DFT results

Formula & Space group & Functional & Conventional cell volume (16 atoms) [Å³] \\
\hline
RhW3 & Fm-3m, no. 225 & BEEF-vdW & 253.9 \\